Formula, Space group, Theory, Result
Eu3Mg2P2Br4, "P-3m1, No. 164", r2SCAN+rVV10, cell volume 318.3 Å³; number of formula units Z 1
Pb2PdMo2Se4, P-3m1, r2SCAN+rVV10, cell volume (Z = 1) 200.3 Å³
Li2Cd5, "P4/mbm, No. 127", r2SCAN meta-GGA, cell volume (14 atoms) 289.2 Å³
TiHf2NbO8, "Cmmm, No. 65", MACE-MPA-0 (machine-learned potential), cell volume (Z = 2) 292.7 Å³
CoPt, Pmma, r2SCAN meta-GGA, cell volume (Z = 2) 53.44 Å³
Co3Ni, "Pm-3m, No. 221", HSE06 hybrid DFT, cell volume 44.27 Å³; number of atoms in the cell 4
InSiTe3, P-31m, SevenNet-l3i5+D3(BJ) (machine-learned potential), cell volume 307.4 Å³; number of formula units Z 2
Li2Sb(CO3)(PO4), P21/m, r2SCAN meta-GGA, cell volume (Z = 2) 310.8 Å³